Simulation summary

Compound	Space group	Theory	Result	expt.
tetragonal ZnCr5S8	I-4m2	r2SCAN	E above hull 19 meV/atom; cohesion energy 4.07 eV per atom; volumetric mass density 3.83 g cm⁻³	-
monoclinic ThI3Cl	C2/m	r2SCAN+rVV10	E above hull 59 meV/atom; cohesion energy 4.05 eV per atom; volumetric mass density 5.12 g cm⁻³; energy of formation including the spin-orbit interaction -1.634 eV per atom	-
orthorhombic RbV2O4(IO3)3	Ima2	r2SCAN	E above hull 1 meV/atom; cohesion energy 3.94 eV per atom; volumetric mass density 4.43 g cm⁻³; energy of formation including the spin-orbit interaction -1.259 eV per atom	-
Ca3VBr8	R-3m	r2SCAN+U+rVV10	E above hull 17 meV/atom; volumetric mass density 3.66 g cm⁻³	-
CsPuSiS4	P-1	r2SCAN+rVV10	E above hull 0.0 meV/atom; cohesion energy 4.66 eV per atom; volumetric mass density 4.67 g cm⁻³; energy of formation including the spin-orbit interaction -1.564 eV per atom	-
rhombohedral ScHBr2	R3m	r2SCAN+rVV10	E above hull 0.0 meV/atom; cohesion energy 3.91 eV per atom; volumetric mass density 4.44 g cm⁻³	-
tetragonal C3H2O4	P41212	r2SCAN+rVV10	E above hull 259 meV/atom; cohesion energy 5.14 eV per atom; volumetric mass density 1.79 g cm⁻³	-
rhombohedral Ba3LaInW2O12	R3m	r2SCAN	E above hull 50 meV/atom; cohesion energy 6.13 eV per atom; volumetric mass density 7.77 g cm⁻³; energy of formation including the spin-orbit interaction -2.834 eV per atom	-
KCaCoCl5	C2/c	r2SCAN+U+rVV10	E above hull 40 meV/atom; volumetric mass density 2.33 g cm⁻³	-
Fr2HfTe3O12	R-3m	r2SCAN	E above hull 0.0 meV/atom; volumetric mass density 7.16 g cm⁻³; energy of formation including the spin-orbit interaction -1.764 eV per atom	-
Sr3CuTa2O9	C2/m	r2SCAN+U	E above hull 4 meV/atom; volumetric mass density 7.12 g cm⁻³; energy of formation including the spin-orbit interaction -3.052 eV per atom	-
monoclinic LiInMo2O8	P21/c	r2SCAN	E above hull 11 meV/atom; cohesion energy 5.28 eV per atom; volumetric mass density 4.11 g cm⁻³	LiInMo2O8 (phase not stated): density 4.21 g/cm³ (single crystal)
orthorhombic Na3Lu(CO3)3	Ama2	r2SCAN	E above hull 0.0 meV/atom; cohesion energy 5.63 eV per atom; volumetric mass density 3.83 g cm⁻³	-
monoclinic Ca3Co2Si4O14	C2/c	r2SCAN+U	E above hull 41 meV/atom; volumetric mass density 3.55 g cm⁻³	-
triclinic C11H9N5S	P-1	r2SCAN+rVV10	E above hull 277 meV/atom; cohesion energy 5.02 eV per atom; volumetric mass density 1.46 g cm⁻³	-
triclinic C15H9BrCl2O	P-1	r2SCAN+rVV10	E above hull 230 meV/atom; cohesion energy 5.18 eV per atom; volumetric mass density 1.86 g cm⁻³	-
Fr5PuO6	C2/m	r2SCAN+rVV10	E above hull 0.0 meV/atom; volumetric mass density 8.28 g cm⁻³; energy of formation including the spin-orbit interaction -2.102 eV per atom	-
monoclinic BaGaSbS4	P21/m	r2SCAN+rVV10	E above hull 82 meV/atom; cohesion energy 4.04 eV per atom; volumetric mass density 4.04 g cm⁻³; energy of formation including the spin-orbit interaction -1.126 eV per atom	-